{"compound": "mercury rhodium fluoride (HgRhF6)", "space_group": "R-3", "method": "r²SCAN and HSE06", "vibrational frequency with the highest IR intensity [1/cm]": 553, "band strength A of the most intense IR absorption [km/mol]": 1240, "combined IR intensity of all vibrational modes [km/mol]": 2302, "highest infrared-active longitudinal optical mode frequency [1/cm]": 650}
{"compound": "BaBe2Si2O7", "space_group": "Pmn2_1", "method": "r2SCAN", "vibrational frequency with the highest IR intensity [1/cm]": 900, "band strength A of the most intense IR absorption [km/mol]": 1881, "combined IR intensity of all vibrational modes [km/mol]": 9014, "highest infrared-active longitudinal optical mode frequency [1/cm]": 1097}
{"compound": "SrLaMnTaO6", "space_group": "Pc", "method": "r²SCAN+U and HSE06", "vibrational frequency with the highest IR intensity [1/cm]": 317, "band strength A of the most intense IR absorption [km/mol]": 967, "combined IR intensity of all vibrational modes [km/mol]": 10138, "highest infrared-active longitudinal optical mode frequency [1/cm]": 759}
{"compound": "Gd3SbO7", "space_group": "Cmcm", "method": "r²SCAN and HSE06", "vibrational frequency with the highest IR intensity [1/cm]": 262, "band strength A of the most intense IR absorption [km/mol]": 1256, "combined IR intensity of all vibrational modes [km/mol]": 9052, "highest infrared-active longitudinal optical mode frequency [1/cm]": 741}
{"compound": "MoO2F2", "space_group": "Cmcm", "method": "r²SCAN+rVV10 and r²SCAN", "vibrational frequency with the highest IR intensity [1/cm]": 805, "band strength A of the most intense IR absorption [km/mol]": 1987, "combined IR intensity of all vibrational modes [km/mol]": 3881, "highest infrared-active longitudinal optical mode frequency [1/cm]": 1018}
{"compound": "Sn2OF2", "space_group": "C2/m", "method": "r²SCAN+rVV10 and r²SCAN", "vibrational frequency with the highest IR intensity [1/cm]": 529, "band strength A of the most intense IR absorption [km/mol]": 1074, "combined IR intensity of all vibrational modes [km/mol]": 3066, "highest infrared-active longitudinal optical mode frequency [1/cm]": 639}
{"compound": "copper tungsten oxide (CuWO4)", "space_group": "P-1", "method": "r²SCAN and HSE06", "vibrational frequency with the highest IR intensity [1/cm]": 713, "band strength A of the most intense IR absorption [km/mol]": 1166, "combined IR intensity of all vibrational modes [km/mol]": 5194, "highest infrared-active longitudinal optical mode frequency [1/cm]": 1026}
{"compound": "MoO3", "space_group": "Pnma", "method": "r2SCAN", "vibrational frequency with the highest IR intensity [1/cm]": 146, "band strength A of the most intense IR absorption [km/mol]": 2748, "combined IR intensity of all vibrational modes [km/mol]": 8752, "highest infrared-active longitudinal optical mode frequency [1/cm]": 1019}
{"compound": "TaSbO5", "space_group": "C2/c", "method": "r2SCAN", "vibrational frequency with the highest IR intensity [1/cm]": 748, "band strength A of the most intense IR absorption [km/mol]": 2756, "combined IR intensity of all vibrational modes [km/mol]": 8823, "highest infrared-active longitudinal optical mode frequency [1/cm]": 985}
{"compound": "sodium calcium ruthenium oxide (NaCa3RuO6)", "space_group": "R-3c", "method": "r²SCAN and HSE06", "vibrational frequency with the highest IR intensity [1/cm]": 494, "band strength A of the most intense IR absorption [km/mol]": 1649, "combined IR intensity of all vibrational modes [km/mol]": 9935, "highest infrared-active longitudinal optical mode frequency [1/cm]": 699}
{"compound": "bismuth sulfide (BiS2)", "space_group": "P2_1", "method": "r²SCAN+rVV10 and r²SCAN", "vibrational frequency with the highest IR intensity [1/cm]": 81, "band strength A of the most intense IR absorption [km/mol]": 763, "combined IR intensity of all vibrational modes [km/mol]": 1793, "highest infrared-active longitudinal optical mode frequency [1/cm]": 488}
{"compound": "HfTa(AsO4)3", "space_group": "R3c", "method": "r2SCAN", "vibrational frequency with the highest IR intensity [1/cm]": 772, "band strength A of the most intense IR absorption [km/mol]": 4307, "combined IR intensity of all vibrational modes [km/mol]": 19404, "highest infrared-active longitudinal optical mode frequency [1/cm]": 1058}
{"compound": "LaBN2", "space_group": "P-1", "method": "r2SCAN", "vibrational frequency with the highest IR intensity [1/cm]": 1105, "band strength A of the most intense IR absorption [km/mol]": 1415, "combined IR intensity of all vibrational modes [km/mol]": 5877, "highest infrared-active longitudinal optical mode frequency [1/cm]": 1277}